Simulation summary

crystal & symmetry & method & remark & magnetic moment [μB per atom] \\
\hline
ZrVSe$_{2}$ & P$\bar{3}$m1 & r²SCAN & - & 0.00 \\
CaB$_{3}$C$_{4}$N & Amm2 & HSE06 & - & 0.00 \\
CsMo2FeAs3 & P21/m & r2SCAN+rVV10 & the magnetic order is undecided & 0.00 \\
MnFeSiN$_{3}$ & C2 & r²SCAN & - & 0.00 \\
FeRh$_{4}$Ir & P4/mmm & r²SCAN & - & 0.00 \\
KBa$_{2}$Bi$_{3}$O$_{9}$ & P$\bar{3}$m1 & HSE06 & - & 0.00 \\
Tl$_{4}$TbTe$_{5}$ & R$\bar{3}$m & r²SCAN & 4f moments left out & 0.00 \\
SrCuSi$_{2}$O$_{6}$ & P$\bar{1}$ & r²SCAN & - & 0.00 \\
CsLiTiSe$_{3}$ & Cmc2$_{1}$ & r2SCAN+rVV10 & - & 0.00 \\
Mn2(NH3)S2 & P21/m & r²SCAN & - & 0.00 \\
Rb2Sn2O3 & I213 & PBE & - & 0.00 \\
RaLu2Se2Br4 & P21/m & r2SCAN+rVV10 & - & 0.00 \\
ZnHf(CN$_{2}$)$_{3}$ & P$\bar{6}$c2 & r²SCAN & - & 0.00 \\
Mn$_{4}$PtGa$_{3}$ & P4/mmm & r²SCAN & - & 0.00 \\
Ta$_{2}$Nb$_{4}$Si$_{3}$ & I4/mcm & PBE & - & 0.00 \\
CuGaSi2P4 & I-42m & r²SCAN & - & 0.00 \\